First-principles data

Task: estimate the r2SCAN+rVV10 result for cubic titanium carbide (100) covered by hexagonal tungsten carbide (10-10).
Answer: work per unit area to separate the interface into two free surfaces 3.22 J m⁻², smallest cross-interface atomic separation 1.51 angstrom and interfacial contact potential 0.836 eV

Task: estimate the r2SCAN result for tetragonal NdCo2B2 (I4/mmm).
Answer: λ at the reflectance dip 400 nm and minimum reflectance of the dip 34 %

Q: What does LDA give for tetragonal Ag6S2Se (I4/mmm)?
A: The formation enthalpy is 0.01 eV per atom.

Q: What does r2SCAN give for tetragonal CaPtZnGe2 (I-4m2)?
A: The theoretical band gap is 0.00 eV.

Task: estimate the r2SCAN+rVV10 result for monoclinic CoInIrS4 (Cm).
Answer: calculated density 6.32 g/cm³, energy relative to competing phases 48 meV/atom and cohesive energy per atom 4.49 eV per atom

Task: estimate the r2SCAN+rVV10 with HSE06 band edges result for hexagonal tungsten disulfide (0001) with a monoclinic lanthanum disilicate (011) overlayer.
Answer: valence band offset (film relative to the substrate) -0.32 eV and conduction band offset (film relative to the substrate) 5.12 eV

Task: estimate the r2SCAN+rVV10 result for C12H24N3O12Tb (R3) (remark: 4f levels left out).
Answer: slope of E_g versus pressure -82.0 meV/GPa, theoretical bandgap volume deformation potential α_V 1.59 eV, theoretical logarithmic volume derivative of the minimum direct bandgap 1.12 eV and inverse volume compressibility 19.3 GPa

Task: estimate the r2SCAN result for hexagonal Y2MgRu3 (P63/mmc).
Answer: C11 189 GPa, C12 124 GPa, C13 78.9 GPa, C33 174 GPa and C44 11.2 GPa

Q: What does r2SCAN give for monoclinic CrVSe3 (P21/m)?
A: The C11 is 99.2 GPa, the C12 is 33.1 GPa, the C13 is 33.3 GPa, the C22 is 136 GPa, the C23 is 39.4 GPa and the C33 is 97.7 GPa.

Task: estimate the r2SCAN with HSE06 band edges result for nickel substituting for zinc in ZrCuSiAs-type LaZnAsO.
Answer: emission linewidth at room temperature for electron capture by the 0 charge state 0.26 eV

Q: What does r2SCAN give for RbLi6TaO6 (R-3m)?
A: The number of electrons in occupied 4p states per Rb atom is 5.9, the rubidium 4p band centre (filled states only, valence band top at zero) is -9.87 eV, the number of electrons in occupied 5d states per Ta atom is 2.4, the tantalum 5d band centre (filled states only, valence band top at zero) is -3.20 eV, the number of electrons in occupied 2p states per O atom is 5.3 and the oxygen 2p band centre (filled states only, valence band top at zero) is -1.70 eV.

Q: What does r2SCAN give for trigonal Hf2ZrRu3 (P-3m1)?
A: The shear elastic modulus is 102 GPa, the Young's modulus of elasticity is 263 GPa, the ν is 0.29, the calculated density is 12.2 g/cm³, the inverse volume compressibility is 204 GPa and the Ranganathan–Ostoja-Starzewski anisotropy index is 0.39.